* Au4Ga3Bi3 (P3m1): DFT-HSE06 density of states within about 0.2 eV of the Fermi level 0.340 states/eV per atom
* a-Hf$_{16.67}$Si$_{16.67}$O$_{66.67}$, P$_{\mathrm{Hf}}$ defect, mean over sites: DFT-HSE06 (remark: this method failed its lab check; a learned potential made the glass) effective correlation energy U (charge 0) -2.13 eV
* a-C$_{62}$N$_{16}$Si$_{14}$H$_8$ (mass density 2.370 g cm⁻³): r2SCAN+rVV10 (remark: a learned potential made the glass) harmonic heat capacity (100 K) 0.170 J/(g K), harmonic heat capacity (150 K) 0.328 J/(g K), harmonic heat capacity (200 K) 0.489 J/(g K), harmonic heat capacity (250 K) 0.642 J/(g K), harmonic heat capacity (300 K) 0.781 J/(g K), harmonic heat capacity (400 K) 1.01 J/(g K)
* Sr$_2$Au (I4/mcm), Zn$_{\mathrm{Au}}$ defect, 1 in 8: r2SCAN+SOC (remark: doubtful: it includes the strain energy of another functional's geometry) substitution energy 1.4 eV